DFT results

crystal	symmetry	case	theory	remark	result
SrPbF6 (strontium hexafluoroplumbate)	R-3	-	r2SCAN	-	lowest optical phonon at the zone centre (negative if imaginary) 89.27 cm⁻¹; mean electronic relative permittivity 2.621; long-wavelength refractive index (mean over directions) 1.619; birefringence (extraordinary less ordinary index) 0.076
InAlTe3	C2/m	-	r²SCAN+D3(BJ)	-	lowest optical phonon at the zone centre (negative if imaginary) 22.14 cm⁻¹
PoGa2Se4	I4/m	-	PBEsol	-	lowest optical phonon at the zone centre (negative if imaginary) 79.29 cm⁻¹; mean electronic relative permittivity 10.49; long-wavelength refractive index (mean over directions) 3.240
Ag2ZnSiO4	I-4	-	SevenNet-l3i5 (machine-learned potential)	-	lowest optical phonon at the zone centre (negative if imaginary) 42.68 cm⁻¹
Sc2AlSi2	Immm	-	PBEsol	-	lowest optical phonon at the zone centre (negative if imaginary) 158.0 cm⁻¹; electron-phonon coupling constant λ 0.314; electrons' mean free path at 300 K 8.123 nm
NiAuIn2	P-3m1	-	r2SCAN	-	lowest optical phonon at the zone centre (negative if imaginary) 102.2 cm⁻¹
Ta3Au2	I4/mmm	-	PBEsol	-	lowest optical phonon at the zone centre (negative if imaginary) 95.73 cm⁻¹
ScTe	P63/mmc	at 3 GPa	PBEsol	-	lowest optical phonon at the zone centre (negative if imaginary) 82.22 cm⁻¹
ZrRhP	F-43m	-	r2SCAN	-	lowest optical phonon at the zone centre (negative if imaginary) 231.0 cm⁻¹; mean lattice thermal conductivity at 300 K 18.80 W/(m K); mean lattice thermal conductivity at 300 K with a single isotope of each element 19.30 W/(m K)
ZrRuCoAl	F-43m	-	PBEsol	-	lowest optical phonon at the zone centre (negative if imaginary) 217.8 cm⁻¹
TiAl3-type Pd3In	I4/mmm	+2.25% uniaxial strain along [110]	HSE06	-	lowest optical phonon at the zone centre (negative if imaginary) 132.5 cm⁻¹
Li2HfP2	P-3m1	-	BEEF-vdW	doubtful: the pseudopotential, basis or grid may have caused an error	lowest optical phonon at the zone centre (negative if imaginary) 138.7 cm⁻¹
CaCo2SiSb	I4mm	-2.4% equibiaxial strain in (001)	MACE-MPA-0 (machine-learned potential)	-	lowest optical phonon at the zone centre (negative if imaginary) 138.9 cm⁻¹
ordered AlAs0.2Sb0.8	R3m	P = 3 GPa	PBEsol	-	lowest optical phonon at the zone centre (negative if imaginary) 35.25 cm⁻¹
VPt3	Pm-3m	uniaxially strained by +1% along [111]	MEAM (force field)	-	lowest optical phonon at the zone centre (negative if imaginary) 123.1 cm⁻¹
GeS2 (germanium disulfide)	Fdd2	-	r2SCAN	-	lowest optical phonon at the zone centre (negative if imaginary) 35.39 cm⁻¹